Formula	Symmetry	Method	Remark	Result
(112) tetragonal Ga<sub>3</sub>Ir<sub>4</sub>Zn surface	#123	RPBE	-	RPBE E<sub>ad</sub>(CO) -1.94 eV
hexagonal B<sub>2</sub>BaPt<sub>8</sub>Sr	#191	r²SCAN	metallic, and in good metals electrons carry most of the heat	B/G 3.35; longitudinal sound velocity 3.98 km/s; transverse acoustic velocity 1.84 km/s; average sound speed v<sub>avg</sub> 2.07 km/s; Debye temperature 240 K; amorphous limit of the lattice thermal conductivity 0.65 W/(m K)
MgCo2O4	Fd-3m	PET-OMat-S (machine-learned potential)	-	longitudinal acoustic velocity (polycrystalline average) 7.417 km/s; transverse sound velocity v<sub>t</sub> of the polycrystalline aggregate 3.721 km/s; elastic Debye temperature θ<sub>D</sub> 583.4 K
orthorhombic BaGa<sub>2</sub>Pt	#63	r²SCAN	-	compression modulus 64 GPa